DFT results

MnGeO<sub>3</sub> ilmenite was studied in DFT-PBEsol, where its unit cell volume (hexagonal axes, 30 atoms) equals 313.9 Å³.

Within DFT-PBEsol, Al<sub>2</sub>ZnSeTe<sub>3</sub> in P1 is found to have a conventional cell volume of 198.3 Å³ and a number of formula units Z of 1.

WTi<sub>12</sub>Zr<sub>3</sub>Ba<sub>16</sub>O<sub>48</sub> in R3m was studied in DFT (r2SCAN), where its conventional cell volume (hexagonal axes, 240 atoms) equals 3202 Å³.

InAg<sub>2</sub> in C2/m was studied in MACE-MPA-0 (machine-learned potential), where its unit-cell volume (Z = 4) equals 239.0 Å³.

SnMg<sub>4</sub>GeO<sub>8</sub> in Cm was studied in MACE-MPA-0 (machine-learned potential), where its volume of the conventional unit cell equals 292.4 Å³ and its number of atoms in the cell equals 28.

SnZnPAs in Pmm2 was studied in DFT (r2SCAN), where its unit-cell volume equals 95.44 Å³ and its number of atoms in the cell equals 4.

Within DFT-PBE, Sn<sub>6</sub>S<sub>3</sub>Se<sub>2</sub>Te in P4/mmm is found to have a unit cell volume of 328.8 Å³ and a number of formula units Z of 1.

Within DFT (r2SCAN), ZnSiP<sub>2</sub> in P-4m2 is found to have a unit-cell volume of 75.48 Å³ and a number of atoms in the cell of 4.

Bi<sub>2</sub>Sn<sub>2</sub>Mg in R-3m was studied in PET-MAD-S 1.6 (machine-learned potential), where its cell volume V (hexagonal axes) equals 450.9 Å³ and its number of atoms in the cell equals 15.

Within DFT-PBEsol, VTiO<sub>4</sub> in I-4m2 is found to have a volume of the conventional unit cell (Z = 2) of 131.4 Å³.

Within DFT-PBEsol, CrTa<sub>2</sub>B<sub>2</sub> in P4/mbm is found to have a cell volume (10 atoms) of 111.3 Å³ and a volume per atom of 11.13 Å³.

HgAg<sub>2</sub>O<sub>2</sub> in P4<sub>3</sub>2<sub>1</sub>2 was studied in DFT (r2SCAN), where its unit-cell volume equals 324.0 Å³ and its number of formula units Z equals 4.

Within DFT (r2SCAN), Ir<sub>3</sub>V in I4/mmm is found to have a unit cell volume (Z = 2) of 110.8 Å³.

Within PBEsol+U, L12 LaSn3 in Pm-3m is found to have a unit cell volume (4 atoms) of 106.1 Å³ and a volume per atom of 26.52 Å³.

GaHf<sub>2</sub>C in R-3m was studied in DFT-PBEsol, where its volume of the conventional unit cell (hexagonal axes) equals 190.0 Å³ and its number of formula units Z equals 3.

Within DFT-PBEsol, NbNaCs<sub>2</sub>OBr<sub>5</sub> in I4mm is found to have a unit-cell volume of 603.4 Å³ and a number of formula units Z of 2.